Simulation summary

With DFT (r2SCAN), we obtain for AlZr3 [No. 139] an absorption of a small sphere in water (400 to 700 nm) of 13 μm²/μm³ and an absorption of a small sphere in water (700 to 1350 nm) of 4.4 μm²/μm³.

With DFT (r2SCAN), we obtain for Mn6ScGe6 [No. 191] an absorption of a small sphere in water (400 to 700 nm) of 12 μm²/μm³ and an absorption of a small sphere in water (700 to 1350 nm) of 4.0 μm²/μm³.

Calculations on In2Cu4Sr [No. 140] with DFT (r2SCAN) yield an absorption of a small sphere in water (400 to 700 nm) of 21 μm²/μm³ and an absorption of a small sphere in water (700 to 1350 nm) of 6.1 μm²/μm³.

Calculations on SnPd4Mg2Sb [No. 166] with DFT (r2SCAN) yield an absorption of a small sphere in water (400 to 700 nm) of 22 μm²/μm³ and an absorption of a small sphere in water (700 to 1350 nm) of 7.4 μm²/μm³.